Simulation summary

crystal & symmetry & method & Ho 5d partial density of states at the Fermi level per eV per Ho atom & Cu 3d partial density of states at the Fermi level per eV per Cu atom & In 5s partial density of states at the Fermi level per eV per In atom & In 5p partial density of states at the Fermi level per eV per In atom \\
\hline
HoCuIn & P-62m & r2SCAN & 0.55 & 0.061 & 0.019 & 0.27 \\